First-principles data

| Compound | Symmetry | Method | Remark | Result | experiment |
|---|---|---|---|---|---|
| Ta₄CN | C2/m, No. 12 | DFT-r2SCAN | - | ρ_calc 15.29 g/cm3; formation energy with respect to competing phases 47 meV/atom; energy of cohesion 8.20 eV/atom; N(EF) 0.38 per eV per atom | - |
| Li2O | Fm-3m | DFT-r2SCAN | - | ρ_calc 2.06 g/cm3; formation energy with respect to competing phases -734 meV/atom; energy of cohesion 3.97 eV/atom | density 2.013 g/cm³ (given as specific gravity), cohesive energy 4.01 eV per atom (heats of formation) |
| amorphous Si50Al29Hf21 oxide | - | r²SCAN+rVV10 | a learned potential made the glass | density d 3.99 g/cm3 | - |
| NbNi₃Se₅ | C2/m, No. 12 | r²SCAN+rVV10 | - | ρ_calc 6.81 g/cm3; formation energy with respect to competing phases 109 meV/atom; energy of cohesion 4.37 eV/atom; N(EF) 0.25 per eV per atom | - |
| Sc6TeSe12 | R-3 | DFT-r2SCAN | - | ρ_calc 4.806 g/cm3; avg. NN distance rNN 2.705 angstrom; cell length a 11.98 angstrom; c-axis length 11.22 angstrom; average Se-site bond length (first coordination sphere) 2.742 angstrom | - |
| Cu4AlSi | P3m1 | DFT-r2SCAN | - | ρ_calc 7.10 g/cm3; formation energy with respect to competing phases 96 meV/atom; energy of cohesion 4.03 eV/atom; N(EF) 0.17 per eV per atom | - |
| cubic dicalcium germanide | - | DFT-r2SCAN | - | ρ_calc 2.75 g/cm3; energy of cohesion 3.41 eV/atom | - |
| 2H-cuprous aluminate | - | r²SCAN+rVV10 | - | ρ_calc 5.18 g/cm3; formation energy with respect to competing phases -20 meV/atom; energy of cohesion 5.72 eV/atom | CuAlO2 (rhombohedral, R-3m): density 5.104 g/cm³ (X-ray) |
| Co₆GeSi | P4/mmm, No. 123 | DFT-r2SCAN | - | ρ_calc 8.58 g/cm3; formation energy with respect to competing phases 15 meV/atom; energy of cohesion 4.74 eV/atom; N(EF) 0.46 per eV per atom | - |
| Mg₂CdBi₂ | P2₁/m, No. 11 | r²SCAN+rVV10 | - | ρ_calc 6.93 g/cm3; formation energy with respect to competing phases 18 meV/atom; energy of cohesion 2.20 eV/atom; N(EF) 0.08 per eV per atom | - |
| Mg₂Mn₂S₃Te | R3m, No. 160 | DFT-PBEsol | - | ρ_calc 3.283 g/cm3; avg. NN distance rNN 2.453 angstrom; cell length a 4.098 angstrom; c-axis length 39.88 angstrom; ⟨dNN⟩ (Mn site, 4-fold coordination) 2.438 angstrom | - |
| Li₄PdPt | P6/mmm, No. 191 | DFT-PBEsol | - | ρ_calc 6.84 g/cm3; formation energy with respect to competing phases 1 meV/atom; N(EF) 0.22 per eV per atom | - |
| MnCo8 | I4/mmm | DFT-r2SCAN | - | ρ_calc 8.71 g/cm3; formation energy with respect to competing phases 44 meV/atom; energy of cohesion 4.57 eV/atom; N(EF) 0.59 per eV per atom | - |
| 83.5In₂O₃-16.5SiO₂ glass (mol%) | - | r²SCAN+rVV10 | a learned potential made the glass | density d 6.52 g/cm3 | - |
| YMgAsS | P3m1, No. 156 | r²SCAN+rVV10 | - | ρ_calc 3.77 g/cm3; formation energy with respect to competing phases 109 meV/atom; energy of cohesion 4.73 eV/atom | - |
| Mo₃Te₂Se₂S₂ | P3m1, No. 156 | r²SCAN+rVV10 | - | ρ_calc 6.45 g/cm3 | - |
| Mn₆GePo₄ | I4/mmm, No. 139 | r²SCAN+rVV10 | - | ρ_calc 6.99 g/cm3; formation energy with respect to competing phases 25 meV/atom; energy of cohesion 3.42 eV/atom | - |
| 51La₂O₃–49Ta₂O₅ glass (mol%) | - | r²SCAN+rVV10 | a learned potential made the glass | density d 7.20 g/cm3 | - |
| Na₅UO₅ | C2/m, No. 12 | DFT-r2SCAN | - | ρ_calc 4.60 g/cm3; formation energy with respect to competing phases -34 meV/atom; energy of cohesion 4.62 eV/atom | - |
| Th₂OsSn | P4/mmm, No. 123 | r²SCAN+rVV10 | - | ρ_calc 12.85 g/cm3; energy of cohesion 6.61 eV/atom; N(EF) 0.596 per eV per atom | - |
| Hf3GeC2 | P63/mmc | DFT-r2SCAN | - | ρ_calc 11.87 g/cm3; formation energy with respect to competing phases -8 meV/atom; energy of cohesion 7.35 eV/atom; N(EF) 0.25 per eV per atom | - |
| BaPd2Au4 | I4/mmm | DFT-r2SCAN | - | ρ_calc 13.51 g/cm3; avg. NN distance rNN 2.817 angstrom; cell length a 7.112 angstrom; c-axis length 5.532 angstrom; ⟨dNN⟩ (Ba site, 20-fold coordination) 3.496 angstrom | - |
| YCuCdAs₂ | P3m1, No. 156 | r²SCAN+U | - | ρ_calc 6.33 g/cm3 | - |
| Y₂Zn₇Al | P4̄m2, No. 115 | DFT-r2SCAN | - | ρ_calc 6.18 g/cm3; formation energy with respect to competing phases 4 meV/atom; energy of cohesion 2.60 eV/atom; N(EF) 0.42 per eV per atom | - |
| Na₂Mg₂Si₂O₇ | P3̄1m, No. 162 | DFT-HSE06 | - | ρ_calc 3.135 g/cm3; avg. NN distance rNN 1.855 angstrom; cell length a 5.001 angstrom; c-axis length 6.426 angstrom; ⟨dNN⟩ (Na site, 20-fold coordination) 2.974 angstrom | - |
| Sc4HgS2 | Cmcm | DFT-r2SCAN | - | ρ_calc 5.22 g/cm3; formation energy with respect to competing phases 2 meV/atom; energy of cohesion 4.62 eV/atom; N(EF) 0.63 per eV per atom | - |
| As₁₈Ge₉Te₇₃ glass | - | r²SCAN+rVV10 | a learned potential made the glass | volumetric mass density 5.441 g/cm3; Young's modulus E 19.681 GPa; average coordination number Z 2.440; bond length (mean) 2.698 angstrom; formation energy relative to the pure elements 0.098 eV/atom | - |
| CrVW2O8 | Cmmm | r²SCAN+U | - | ρ_calc 7.67 g/cm3 | - |
| 47.1La₂O₃–42.6MgO–10.3SiO₂ glass (mol%) | - | r²SCAN+rVV10 | a learned potential made the glass | density d 5.47 g/cm3 | - |
| KTlGe₂Te₃ | P2₁3, No. 198 | r²SCAN+rVV10 | - | ρ_calc 5.60 g/cm3; energy of cohesion 3.02 eV/atom | - |
| germanium monotelluride (GeTe) | Pnma, No. 62 | r²SCAN+rVV10 | - | ρ_calc 5.87 g/cm3; formation energy with respect to competing phases 57 meV/atom; energy of cohesion 3.29 eV/atom | GeTe (R3m): density 6.17 g/cm³ (single crystal, 298 K), cohesive energy 589 kJ/mol (heats of formation) |
| Cu3AlNi2O6 | C2/m | DFT-r2SCAN | - | ρ_calc 5.855 g/cm3; avg. NN distance rNN 1.843 angstrom; cell length a 5.036 angstrom; b lattice parameter 8.629 angstrom; c-axis length 5.858 angstrom; β (conventional cell) 106.2 degrees | - |